Computed values

compound	space group	system	method	remark	result
Mg2(SeO3)F2	Pnma	F vacancy	r2SCAN with HSE06 band edges	further charges may be stable	emission width at 300 K (hole capture at charge 0) 0.75 eV
Ba3O18P4V2	P-1, #2	substitutional K on the Ba site, site 2i at 0.42 0.79 0.41	r2SCAN with HSE06 band edges	further charges may be stable	emission width at 300 K (electron capture at charge 0) 0.72 eV
AsBa2Li2Sb	P-6m2, #187	Sb vacancy defect	r2SCAN+rVV10 with HSE06 band edges	further charges may be stable	emission width at 300 K (electron capture at charge +2) 0.31 eV
cubic OSZr	-	Zr interstitial	r2SCAN with HSE06 band edges	-	emission width at 300 K (electron capture at charge +3) 0.31 eV
hexagonal BN	-	Al interstitial defect	r2SCAN+rVV10 with HSE06 band edges	further charges may be stable	emission width at 300 K (electron capture at charge +3) 0.65 eV
cubic BaZrO3	Pm-3m	Al on Zr's site	r2SCAN with HSE06 band edges	-	emission width at 300 K (electron capture at charge 0) 0.66 eV
O6Sr3W	R-3, #148	O vacancy defect, site 18f at 0.03 0.18 0.41	r2SCAN with HSE06 band edges	further charges may be stable	emission width at 300 K (hole capture at charge +1) 0.66 eV
AsPRb2Zn2	P-6m2, #187	substitutional Al on the Zn site, site 1f at 2/3 1/3 0.5	r2SCAN+rVV10 with HSE06 band edges	-	emission width at 300 K (hole capture at charge 0) 0.37 eV
Li5O4Tl	P42/nmc, #137	substitutional Mg on the Tl site	r2SCAN with HSE06 band edges	-	emission width at 300 K (electron capture at charge 0) 0.66 eV
Mg2SeS	R-3m	Co on Mg's site	r2SCAN with HSE06 band edges	-	emission width at 300 K (hole capture at charge -1) 0.41 eV